First-principles data

formula & symmetry & case & method & remark & result \\
\hline
Zr4InGe & P4/mcc & - & r2SCAN meta-GGA & metallic, and in good metals electrons carry most of the heat & bulk-to-shear modulus ratio 1.65; longitudinal elastic wave velocity (v$_{l}$) 5.33 km/s; shear-wave speed c$_{s}$ 3.08 km/s; mean sound velocity v$_{m}$ 3.42 km/s; Debye temperature 366 K; lower limit of lattice thermal conductivity 0.83 W/m-K \\
C$_{9}$H$_{21}$P & P$\bar{1}$ & - & r2SCAN+rVV10 & - & minimum C–H interatomic distance 1.09 Å; minimum C–P interatomic distance 1.85 Å \\
HfO$_{6}$Sc$_{2}$V & R3 & - & r2SCAN+U and HSE06 & - & highest longitudinal piezoelectric constant e 0.28 C/m²; largest longitudinal piezoelectric modulus d 1.7 pC/N; largest shear component of the piezoelectric strain tensor 3.1 pC/N; magnitude of the hydrostatic piezoelectric coefficient d$_{h}$ 0.1 pC/N; maximum g$_{33}$ over all directions 12.3 mV m/N; maximum piezoelectric coupling k² for the thickness mode 0.2 % \\
Cr2MnAl & P4mm & - & r2SCAN meta-GGA & - & real dielectric function ε$_{1}$(633 nm) 8.6; absorptive part ε$_{2}$ of the complex permittivity for 633 nm light 20 \\
(331)-oriented GeNi$_{2}$Sc surface & Fm$\bar{3}$m & without spin polarization & r2SCAN meta-GGA & - & surface formation energy 1.45 J/m2 \\
NiO$_{6}$Pt$_{2}$ & P$\bar{3}$1m & for T = 600 K & r2SCAN+U & metallic, and in good metals electrons carry most of the heat; the lattice part leaves out scattering by electrons, so may be too high & lattice thermal conductivity along the a axis within a single 100 nm grain 8.8 W/m-K; lattice thermal conductivity along the b axis within a single 100 nm grain 8.8 W/m-K; lattice thermal conductivity κ$_{L}$ of an individual 100 nm crystallite along the c axis 3.7 W/m-K \\
Li$_{4}$Pa$_{3}$Se$_{8}$Zr & R$\bar{3}$m & - & r2SCAN meta-GGA & - & ΔE$_{f}$ -1.51 eV/atom \\
NH$_{4}$NiGa$_{2}$(PO$_{4}$)$_{3}$·2H$_{2}$O & C2/c & - & r2SCAN+U & has imaginary modes; without LO-TO splitting & maximum zone-center phonon frequency (no LO-TO splitting) 3576 cm^-1 \\